crystal & symmetry & functional & result \\
\hline
C14H14INO & P2_1 & r2SCAN+rVV10 & distance to the convex hull 206 meV per atom; cohesive energy of the solid 4.91 eV/atom; ρ_calc 1.82 g cm⁻³; ΔH_f (incl. SOC) -0.076 eV/atom \\
(NH4)2Cd3(SO4)3(OH)2·2H2O & Cmc2_1 & r2SCAN+rVV10 & average N Bader charge -1.17 e; average H Bader charge 0.56 e; average Cd Bader charge 1.42 e; average S Bader charge 4.06 e; average O Bader charge -1.37 e \\
BaCu(SeO4)2 & P-1 & r2SCAN & effective mass of holes at 17° to the b-axis 15 mₑ; valence-band hole effective mass at an angle of 17° to a 27 mₑ \\
Ba3Mn2Ge4O14 & C2 & r2SCAN+U & mean atomic volume 14.5 Å³ per atom \\